First-principles data

Q: What does r2SCAN+rVV10 give for the Ti5Si3(0001) [P63/mcm]/Cs2SnCl6(111) [Fm-3m] interface (remark: this method failed a lab check: work of separation)?
A: The work of separation W_sep is 1.92 J/m².

Q: What does r2SCAN+rVV10 give for the Sr(0001) [P63/mmc]/CaUO4(01-12) [R-3m] interface (remark: this method failed a lab check: work of separation)?
A: The work of separation W_sep is 1.89 J/m².

Task: estimate the r2SCAN+rVV10 result for Ag(001) bonded to baddeleyite-type ZrO2(111) (remark: this method failed a lab check: a work of adhesion's change between two substrates).
Answer: work of separation W_sep 0.710 J/m², min(W_sep, 2γ_metal) 0.706 J/m² and θc 117 degrees
As measured, Ag on ZrO2 has a work of adhesion of 0.43 J/m² (liquid metal).

Q: What does r2SCAN+rVV10 give for the MoTe2(001) [P21/m]/Tm(0001) [P63/mmc] interface?
A: The work of separation W_sep is 2.32 J/m², the d_min (film–substrate) is 2.95 Å and the contact potential difference Φ(MoTe2) − Φ(Tm) is 1.41 eV.

Q: What does r2SCAN+rVV10 give for the ZnSe(110) [F-43m]/LaOF(100) [P4/nmm] interface?
A: The work of separation W_sep is 1.20 J/m², the d_min (film–substrate) is 1.96 Å and the interface dipole is 2.45 eV.

Q: What does r2SCAN+rVV10 give for the In(001) [I4/mmm]/Sc3InN(110) [Pm-3m] interface, lattice match 3?
A: The work of separation W_sep is 1.76 J/m², the d_min (film–substrate) is 2.87 Å and the contact potential difference Φ(In) − Φ(Sc3InN) is 1.18 eV.

Task: estimate the r2SCAN+rVV10 result for the Al2O3(0001) [R-3c]/Li2S(111) [Fm-3m] interface.
Answer: work of separation W_sep 1.65 J/m², d_min (film–substrate) 1.86 Å and interface dipole 0.58 eV

Q: What does r2SCAN+rVV10 give for the TiTe2(0001) [P-3m1]/MoTe2(0001) [P63/mmc] interface (remark: this method failed a lab check: work of separation)?
A: The work of separation W_sep is 0.301 J/m².

Task: estimate the r2SCAN+rVV10 result for R-3 CaPdF6(01-12) on P63/mmc ScAl3C3(0001).
Answer: work of separation W_sep 4.18 J/m² and d_min (film–substrate) 1.94 Å

Q: What does r2SCAN+rVV10 give for Tl(0001) bonded to MgF2(110) (remark: this method failed a lab check: a work of adhesion's change between two substrates)?
A: The work of separation W_sep is 0.340 J/m², the min(W_sep, 2γ_metal) is 0.341 J/m² and the θc is 106 degrees.

Q: What does r2SCAN+rVV10 give for the InSb(110) [F-43m]/Pr2O3(110) [Ia-3] interface?
A: The work of separation W_sep is 0.50 J/m², the d_min (film–substrate) is 2.11 Å and the interface dipole is 1.28 eV.

Q: What does r2SCAN+rVV10 give for the BaMoO3(100) [Pm-3m]/LaCuOSe(102) [P4/nmm] interface (remark: this method failed a lab check: work of separation)?
A: The work of separation W_sep is 1.54 J/m².

Task: estimate the r2SCAN+rVV10 result for the BaTiSi3O9(0001) [P-6c2]/InGaO3(0001) [P63/mmc] interface.
Answer: work of separation W_sep 2.32 J/m², d_min (film–substrate) 1.60 Å and interface dipole -1.29 eV

Task: estimate the r2SCAN+rVV10 result for the CoAl2O4(110) [Fd-3m]/Ge3N4(10-10) [P31c] interface.
Answer: work of separation W_sep 2.14 J/m², d_min (film–substrate) 1.74 Å and interface dipole -0.195 eV

Task: estimate the r2SCAN+rVV10 result for the Te(10-10) [P3121]/SrNiF6(11-20) [R-3m] interface.
Answer: work of separation W_sep 0.49 J/m², d_min (film–substrate) 2.70 Å and interface dipole -2.67 eV

Q: What does r2SCAN+rVV10 give for the ScSi(001) [Cmcm]/TiSi(210) [Pnma] interface?
A: The work of separation W_sep is 2.15 J/m², the d_min (film–substrate) is 2.29 Å and the contact potential difference Φ(ScSi) − Φ(TiSi) is -0.815 eV.